Calculated properties

Task: estimate the optB86b-vdW result for TlCl (space group Cmcm).
Answer: volume of the conventional unit cell 240.0 Å³ and number of formula units Z 4

Task: estimate the r2SCANh result for Mg₂HgCd₃S₃Te₃ (space group P31m, No. 157).
Answer: unit cell volume (12 atoms) 351.5 Å³

Q: What does r2SCAN+D4 give for chalcopyrite ZnSiAs₂ (space group I4̄2d, No. 122)?
A: The unit cell volume is 339.5 Å³, the number of formula units Z is 4 and the volume per atom is 21.22 Å³.

Q: What does r²SCAN give for YCo2B2N (space group I4/mmm)?
A: The volume of the conventional unit cell (12 atoms) is 122.9 Å³.

Q: What does PET-OMat-S (machine-learned potential) give for EuAu₂Ge₂ (space group I4/mmm, No. 139)?
A: The volume of the unit cell is 214.6 Å³ and the number of formula units Z is 2.

Q: What does rev-vdW-DF2 give for Cs₂Th₂As₃ (space group P3̄m1, No. 164)?
A: The unit-cell volume (Z = 1) is 273.0 Å³.

Task: estimate the r²SCAN result for LuCoSb (space group F4̄3m, No. 216).
Answer: unit cell volume 244.9 Å³ and number of formula units Z 4

Q: What does BEEF-vdW give for HfZrTiSe₆ (space group P312, No. 149)?
A: The cell volume is 239.2 Å³, the number of formula units Z is 1 and the volume per atom is 26.58 Å³.

Q: What does r2SCAN+rVV10 give for TlSbSe2 (space group P21/m)?
A: The unit-cell volume is 224.8 Å³ and the number of formula units Z is 2.

Q: What does r²SCAN give for ScAsO₃ (space group R3m, No. 160)?
A: The cell volume V (hexagonal axes, 15 atoms) is 218.0 Å³.

Task: estimate the GGA-PBEsol result for Ca₃Sc₄O₉ (space group R3̄, No. 148).
Answer: unit cell volume (hexagonal axes) 613.5 Å³ and number of atoms in the cell 48

Q: What does GGA-PBEsol give for Y₂AuPd₃ (space group P4mm, No. 99)?
A: The unit cell volume (Z = 1) is 113.5 Å³.

Q: What does GGA-PBEsol give for In2AlAsSb2 (space group Imm2)?
A: The conventional cell volume is 365.3 Å³ and the number of formula units Z is 2.

Q: What does AM05 give for Ca₃AsCl₃ (space group Pm3̄m, No. 221)?
A: The unit cell volume (Z = 1) is 186.2 Å³ and the volume per atom is 26.60 Å³.

Task: estimate the r2SCAN+rVV10 result for CsK₂PuCl₆ (space group R3, No. 146).
Answer: cell volume (hexagonal axes) 1064 Å³ and number of atoms in the cell 30

Task: estimate the MACE-MPA-0 (machine-learned potential) result for TaPdGe (space group P4/nmm, No. 129).
Answer: unit-cell volume (6 atoms) 99.67 Å³